formula  symmetry  theory  result
hcp Ti  -  r2SCAN  conventional cell volume (2 atoms) 34.52 Å³; volume per atom 17.26 Å³
cubic Mg3Co2  P4_132  r2SCAN  conventional cell volume 311.8 Å³; number of formula units Z 4
ThCu2  P6/mmm  LDA  cell volume (Z = 1) 54.06 Å³
orthorhombic W2MoSi6  C222  PET-OMat-S (machine-learned potential)  unit cell volume (18 atoms) 244.5 Å³
TaNi6Al  P4/mmm  PET-OMat-S (machine-learned potential)  volume of the conventional unit cell 94.07 Å³; number of atoms in the cell 8
orthorhombic BaMg5Sn2  Immm  r2SCAN  unit cell volume 437.4 Å³; number of formula units Z 2
tetragonal Au4Cu4Ge  I4/mmm  PET-MAD-S 1.6 (machine-learned potential)  volume of the unit cell (Z = 2) 270.6 Å³
tetragonal Pt2Si  -  PBE  unit-cell volume (Z = 2) 95.20 Å³
monoclinic Ta2NbSe6H3  Cm  rVV10  unit cell volume 419.1 Å³; number of formula units Z 2
orthorhombic Ir3Ni5  Cmm2  PBEsol  cell volume V (16 atoms) 190.5 Å³; volume per atom 11.91 Å³
rhombohedral Ra3SrZn2W2O12  R3m  r2SCAN  cell volume V (hexagonal axes, 60 atoms) 819.6 Å³
zinc-blende GaP  -  optB88-vdW  cell volume V (Z = 4) 168.4 Å³
Sc2SbTe  R3m  PET-OMat-S (machine-learned potential)  unit cell volume (hexagonal axes, Z = 3) 311.0 Å³
monoclinic ZrVMo2N4  P2/m  PBEsol  volume of the unit cell (Z = 1) 79.73 Å³
In2Al3As5  I-4m2  r²SCAN+D3(BJ)+SOC  unit-cell volume (20 atoms) 492.6 Å³; volume per atom 24.63 Å³
tetragonal LaRuGe3  I4mm  r²SCAN+rVV10  conventional cell volume (10 atoms) 198.4 Å³